Computed values

When CuAu-ordered Al0.5Ga0.5As (P-4m2) is calculated with GFN1-xTB (tight binding), the cell volume is 91.20 Å³, the number of atoms in the cell is 4 and the volume per atom is 22.80 Å³.
When Y3Zn2In (P4/mmm) is calculated with SevenNet-0 (machine-learned potential), the cell volume (6 atoms) is 145.2 Å³.
When Bi3SbSe2Te4 (Cm) is calculated with rev-vdW-DF2, the cell volume is 643.1 Å³ and the number of formula units Z is 2.
When CsRb2IrO4 (I-4m2) is calculated with r2SCAN, the cell volume (Z = 2) is 336.4 Å³ and the volume per atom is 21.02 Å³.
When ErZnAsSe (P4/nmm) is calculated with r2SCAN, the cell volume is 190.5 Å³, the number of formula units Z is 2 and the volume per atom is 23.81 Å³.
We ran r2SCAN on PrRuC2 (Amm2) and found that its cell volume is 118.7 Å³ and its number of atoms in the cell is 8.
When PuHBr4 (P-1) is calculated with r²SCAN+rVV10, the cell volume is 365.6 Å³ and the number of formula units Z is 2.
When Cd3SeTe2 (P-3m1) is calculated with PET-MAD-S 1.6 (machine-learned potential), the cell volume (Z = 1) is 158.5 Å³.
We ran PBE on WHfO4 (P-42_1m) and found that its cell volume (Z = 2) is 145.9 Å³.
We ran r²SCAN+D3(BJ) on 1T-NbS2 and found that its cell volume (Z = 1) is 58.00 Å³ and its volume per atom is 19.33 Å³.
We ran LAK on cubic K2SnCl6 and found that its cell volume (Z = 4) is 976.7 Å³ and its volume per atom is 27.13 Å³.
When CsAlAsH (P3m1) is calculated with SCAN, the cell volume (Z = 1) is 98.74 Å³.
When fluorite-type CoSi2 is calculated with PBE, the cell volume is 155.2 Å³, the number of formula units Z is 4 and the volume per atom is 12.93 Å³.
We ran MACE-MPA-0+D3(BJ) (machine-learned potential) on Y6S3Te2Se4 (P1) and found that its cell volume (15 atoms) is 420.0 Å³ and its volume per atom is 28.00 Å³.
When TaZrC2 (P-6) is calculated with PET-MAD-S 1.6 (machine-learned potential), the cell volume (12 atoms) is 161.6 Å³.
We ran r2SCAN on Sn2Pb5Si (R3m) and found that its cell volume (hexagonal axes) is 894.6 Å³, its number of atoms in the cell is 24 and its volume per atom is 37.28 Å³.
We ran HISS on TaTiSi (P4/nmm) and found that its cell volume is 97.47 Å³ and its number of atoms in the cell is 6.
We ran MEAM (force field) on Mn2Fe (C2/c) and found that its cell volume is 146.4 Å³ and its number of formula units Z is 4.
We ran r2SCAN on In3P2Sb (I-4m2) and found that its cell volume (12 atoms) is 343.9 Å³.
When PtNb2Se6 (C2/m) is calculated with rev-vdW-DF2, the cell volume is 392.1 Å³, the number of atoms in the cell is 18 and the volume per atom is 21.79 Å³.
We ran r2SCAN on MnVO4 (P-421m) and found that its cell volume is 113.8 Å³ and its number of atoms in the cell is 12.
We ran PBE on HfZr3Cu2 (P2/m) and found that its cell volume is 231.9 Å³ and its number of formula units Z is 2.
When MnP-type MoAs is calculated with PBE, the cell volume (8 atoms) is 131.6 Å³ and the volume per atom is 16.45 Å³.
We ran PBEsol on TiZrGe (Cmcm) and found that its cell volume is 214.4 Å³ and its number of formula units Z is 4.